[HSE06] Sr2NiCu (space group Amm2): unit cell volume = 220.3 Å³, number of formula units Z = 2
[r2SCAN+U] FeSc3O6 (space group Ia-3): volume of the conventional unit cell = 924.0 Å³, number of formula units Z = 8
[PBEsol] Rh8Cu (space group I4/mmm): conventional cell volume = 240.3 Å³, number of atoms in the cell = 18, volume per atom = 13.35 Å³
[EAM (force field)] ZrCu (space group Cm) (remark: doubtful: it relaxed to a cell whose proportions differ from the given one's by over 8%): volume of the unit cell (Z = 8) = 291.0 Å³, volume per atom = 18.19 Å³
[PBEsol] Tl2NbSCl5 (space group I4mm): unit cell volume = 464.2 Å³, number of atoms in the cell = 18, volume per atom = 25.79 Å³
[r2SCAN+rVV10] 2H-GaSb: cell volume (Z = 2) = 113.6 Å³, volume per atom = 28.41 Å³
[r2SCAN+rVV10] C30H12O4 (space group P-1): volume of the unit cell (Z = 2) = 860.6 Å³, volume per atom = 9.354 Å³
[r2SCAN] Be2ZnLi2O4 (space group Cm): conventional cell volume (Z = 2) = 188.6 Å³, volume per atom = 10.48 Å³
[r2SCAN] Ta3O (space group R-3c): unit cell volume (hexagonal axes) = 353.3 Å³, number of formula units Z = 6, volume per atom = 14.72 Å³
[PET-OMat-S (machine-learned potential)] IrAsS (space group Pmn21): volume of the conventional unit cell = 103.9 Å³, number of atoms in the cell = 6
[r2SCAN] IrK3O4 (space group I4/mmm): unit cell volume (Z = 2) = 280.8 Å³
[WC] HgZnNa2H6 (space group Fm-3m): unit cell volume = 437.0 Å³, number of atoms in the cell = 40, volume per atom = 10.92 Å³
[LDA] RuNiCu4Al6 (space group P2/m): cell volume (12 atoms) = 157.7 Å³, volume per atom = 13.14 Å³
[r2SCAN+U] Ni4LiO5 (space group C2/m): cell volume (Z = 4) = 356.0 Å³, volume per atom = 8.900 Å³
[PBEsol] Pd3PtW2 (space group Pmm2): unit-cell volume (6 atoms) = 88.13 Å³
[optB86b-vdW] AgTlS (space group Pnma): unit cell volume = 283.3 Å³, number of formula units Z = 4
[r2SCAN+rVV10] ScMnLiSe3 (space group P6_322): conventional cell volume (12 atoms) = 237.2 Å³, volume per atom = 19.77 Å³
[AM05] KCuCl2 (space group P4/mmm): volume of the conventional unit cell = 94.14 Å³, number of formula units Z = 1
[HSE06] Ca3As2 (space group P63/mmc): unit cell volume (Z = 2) = 331.0 Å³
[r2SCAN+D3(BJ)] C18H10Cl2O2S2 (space group P-1): unit cell volume = 373.2 Å³, number of atoms in the cell = 34
[HSE06] Sn3In5 (space group P4/mmm) (remark: doubtful: it relaxed to a cell whose proportions differ from the given one's by over 8%): unit cell volume (Z = 1) = 214.8 Å³
[r2SCAN+rVV10] BeMgPH (space group P3m1): unit cell volume = 48.04 Å³, number of formula units Z = 1, volume per atom = 12.01 Å³
[MACE-MPA-0 (machine-learned potential)] Ni2CoIrSc4 (space group R-3m): unit cell volume (hexagonal axes, 24 atoms) = 384.9 Å³
[TM] RuWNbTi (space group Pmmm): unit cell volume = 62.59 Å³, number of formula units Z = 1
[MACE-MPA-0 (machine-learned potential)] Ni8AuCoV2 (space group P-4m2): unit cell volume = 144.2 Å³, number of formula units Z = 1
[PET-MAD-S 1.6+D3(BJ) (machine-learned potential)] Kr (space group Im-3m): unit cell volume = 96.88 Å³, number of atoms in the cell = 2
[PBE] Ba2SiO4 (space group P-3m1): unit cell volume (14 atoms) = 246.3 Å³
[r2SCAN] Ni5LaSb3 (space group Pmm2): cell volume V = 154.6 Å³, number of formula units Z = 1
[r2SCAN] LiZnP (space group F-43m): conventional cell volume = 185.9 Å³, number of atoms in the cell = 12
[HSE06] BiAuF6 (space group Fm-3m): conventional cell volume = 646.5 Å³, number of formula units Z = 4
[SCAN] HgAgF3 (space group Pm-3m): unit cell volume = 88.41 Å³, number of formula units Z = 1
[r2SCAN+U] PtCuO3 (space group P-1): unit cell volume = 108.2 Å³, number of formula units Z = 2